Experiment gives MoSi2 (I4/mmm) a linear thermal expansion coefficient of 8.3 10⁻⁶/K. r2SCAN meta-GGA predicts that alpha-MoSi2 [I4/mmm] has a mean linear thermal expansion (100 K) of 2.3 ppm/K, a mean linear thermal expansion (200 K) of 5.5 ppm/K, a mean linear thermal expansion (300 K) of 6.7 ppm/K, a mean linear thermal expansion (400 K) of 7.2 ppm/K, a mean linear thermal expansion (500 K) of 7.5 ppm/K and a mean linear thermal expansion (700 K) of 7.7 ppm/K.

r2SCAN meta-GGA predicts that η-carbide Mo₃Co₃C has a mean linear thermal expansion (100 K) of 5.5 ppm/K, a mean linear thermal expansion (200 K) of 8.0 ppm/K, a mean linear thermal expansion (300 K) of 8.9 ppm/K, a mean linear thermal expansion (400 K) of 9.4 ppm/K, a mean linear thermal expansion (500 K) of 9.6 ppm/K and a mean linear thermal expansion (700 K) of 9.9 ppm/K.